Calculated properties

| Formula | Space group | System | Method | Result |
|---|---|---|---|---|
| barium orthovanadate (Ba3V2O8) | R-3m | -0.5% biaxial strain in the (0001) plane | TM | energy difference ΔE with respect to the unstrained lattice 0.343 meV/atom; average of the two in-plane principal stresses (tension taken as positive) -0.570 GPa |
| CrN2 | P-6m2 | - | r²SCAN | highest longitudinal piezoelectric constant e 1.31 C/m²; maximum longitudinal piezoelectric strain coefficient 3.4 pC/N; highest shear-mode piezoelectric charge coefficient 6.8 pC/N; hydrostatic d coefficient magnitude 0.0 pC/N; maximum longitudinal piezoelectric voltage coefficient g33* 17.2 mV m/N; largest electromechanical coupling k_t² 1.6 % |
| DyIr3Be2 | P6/mmm | - | r²SCAN | bulk elastic modulus 197 GPa |
| Bi2GeS4 | R-3m | Bi 4f core level, reference: bismuth, in space group 166 | r²SCAN | core-electron binding energy (CEBE) measured from the VB top 157.66 eV; BE shift 0.66 eV; initial-state shift 0.26 eV; BE shift due to core-hole screening 0.40 eV |